Simulation summary

Calculations on Fe1 Li4 N2 (#71) with HSE (remark: doubtful: this method may have relaxed the cell to another structure than the given one) yield a conventional cell volume (Z = 2) of 177.7 Å³. With GGA-PBEsol, we obtain for Mg2Sc4Sn3Si (Amm2) a unit cell volume (20 atoms) of 429.7 Å³. Calculations on Ga1 Ge2 Sb1 Te6 (#163) with r²SCAN+rVV10 yield a unit cell volume of 620.0 Å³, a number of formula units Z of 2 and a volume per atom of 31.00 Å³. With MS2, we obtain for La3CuGeSe7 (P63) a volume of the unit cell (Z = 2) of 612.5 Å³. Calculations on Cs1 N8 Sc3 Zr4 (#166) with r²SCAN+rVV10 yield a volume of the unit cell (hexagonal axes) of 623.5 Å³ and a number of atoms in the cell of 48. With DFT-LDA, we obtain for ReSi (P213) a unit cell volume of 107.3 Å³ and a number of atoms in the cell of 8. With r²SCAN, we obtain for LaAl3 (Pm-3m) a volume of the unit cell (Z = 1) of 87.60 Å³. With DFT-LDA, we obtain for WRu (P-6m2) a cell volume (2 atoms) of 28.41 Å³ and a volume per atom of 14.21 Å³. With r²SCAN, we obtain for Ga1 O2 Sc1 Se1 (#99) a volume of the unit cell (Z = 1) of 75.27 Å³ and a volume per atom of 15.05 Å³. With r²SCAN+rVV10, we obtain for Mn5Te8 (P-3m1) a cell volume V (Z = 1) of 338.7 Å³ and a volume per atom of 26.05 Å³. Calculations on NbRu2Zn (Fm-3m) with r²SCAN yield a unit cell volume (Z = 4) of 232.0 Å³ and a volume per atom of 14.50 Å³. Calculations on Ag1 F2 (#140) with r²SCAN yield a conventional cell volume of 331.4 Å³, a number of atoms in the cell of 24 and a volume per atom of 13.81 Å³.